DFT results

formula & space group & functional & remark & result \\
\hline
orthorhombic praseodymium orthogallate & - & r²SCAN+rVV10 & - & cell volume V (Z = 4) 232.4 Å³ \\
SrInGa3 & Cmcm & r2SCAN & - & cell volume V 474.4 Å³; number of formula units Z 4 \\
hexagonal Al4 Ca3 Cd2 & P-62m & SCAN+rVV10 & - & cell volume V 207.1 Å³; number of formula units Z 1 \\
monoclinic Ge1 Ni2 Pd2 Si3 & Pm & PBEsol & - & cell volume V 108.4 Å³; number of formula units Z 1 \\
K2NiF4-type barium orthoplumbate & - & PET-MAD-S 1.6 (machine-learned potential) & - & cell volume V (Z = 2) 250.0 Å³; volume per atom 17.86 Å³ \\
tetragonal Cl5 Pd1 Zn1 & I-4 & PBE & - & cell volume V (14 atoms) 320.0 Å³ \\
trigonal gadolinium(II) oxide (GdO) & P-3m1 & r²SCAN+rVV10 & - & cell volume V 420.7 Å³; number of formula units Z 12; volume per atom 17.53 Å³ \\
trigonal O9 Ta2 V2 Zn2 & P-3c1 & PBE+U & - & cell volume V 350.1 Å³; number of formula units Z 2 \\
trigonal Br1 La1 Si1 & P-3m1 & r²SCAN+D4 & - & cell volume V (Z = 2) 167.3 Å³ \\
orthorhombic Co1 Ga2 Gd1 & Cmcm & r2SCAN & - & cell volume V 278.2 Å³; number of atoms in the cell 16 \\
CsCl-type nickel monoaluminide & - & LDA & - & cell volume V 22.49 Å³; number of formula units Z 1; volume per atom 11.24 Å³ \\
monoclinic Co2 Fe2 Mn1 & C2/m & MEAM (force field) & - & cell volume V (10 atoms) 115.3 Å³ \\
rhombohedral Mn3 O7 Zn1 & R-3 & PBEsol & - & cell volume V (hexagonal axes) 698.3 Å³; number of formula units Z 6 \\
Ag3In & Fmmm & r2SCAN & - & cell volume V 587.5 Å³; number of formula units Z 8 \\
monoclinic C1 K2 Se3 & C2/c & r2SCAN & - & cell volume V (24 atoms) 736.1 Å³ \\
rhombohedral Hf2 O6 Pb1 Sn1 & R3m & SevenNet-0 (machine-learned potential) & - & cell volume V (hexagonal axes) 439.5 Å³; number of atoms in the cell 30 \\
Ba3SnO4 & Amm2 & WC & - & cell volume V 318.8 Å³; number of atoms in the cell 16 \\
PtAl & C2/m & PBEsol & - & cell volume V (8 atoms) 116.0 Å³ \\
monoclinic Cs1 In1 Te2 & C2/c & r²SCAN0 & - & cell volume V 2805 Å³; number of atoms in the cell 64; volume per atom 43.83 Å³ \\
orthorhombic Fe1 Mn1 Ni5 Pt1 & Immm & PBE & - & cell volume V (Z = 4) 383.0 Å³ \\
trigonal Hg1 Te2 Zn1 & P3m1 & PET-MAD-S 1.6 (machine-learned potential) & - & cell volume V 127.6 Å³; number of formula units Z 1; volume per atom 31.91 Å³ \\
orthorhombic Au3 Ta1 & Pmmn & OFR2 & - & cell volume V 135.8 Å³; number of atoms in the cell 8 \\
orthorhombic Nb1 Ni2 Ta1 & Imma & r²SCAN+rVV10 & - & cell volume V 227.1 Å³; number of atoms in the cell 16 \\
tetragonal Cu1 Sc1 Zr4 & P4/mmm & r2SCAN & - & cell volume V (Z = 1) 128.9 Å³ \\
cubic In1 Pt2 U1 & Fm-3m & MACE-MPA-0 (machine-learned potential) & not the ground state & cell volume V 321.1 Å³; number of formula units Z 4 \\
monoclinic Cd1 Cu2 S1 Se1 Sn1 Te2 & Cm & PET-OMat-S (machine-learned potential) & - & cell volume V 433.6 Å³; number of atoms in the cell 16 \\
trigonal Co1 Pd3 Se2 Te2 & P3m1 & AM05 & - & cell volume V (8 atoms) 147.3 Å³ \\
ZnGa3 & Cmmm & r2SCAN & - & cell volume V (Z = 2) 134.9 Å³; volume per atom 16.86 Å³ \\
In2Ga2AsSb2P & Pm & HISS & - & cell volume V 217.8 Å³; number of atoms in the cell 8; volume per atom 27.23 Å³ \\
trigonal Mg6 O4 S1 Se1 & P-3m1 & PBEsol & - & cell volume V (Z = 1) 147.5 Å³ \\
orthorhombic aluminium(II) oxide (AlO) & Imm2 & r2SCAN & - & cell volume V (Z = 4) 116.4 Å³ \\
hcp Au & P63/mmc & r2SCAN & - & cell volume V (2 atoms) 35.12 Å³ \\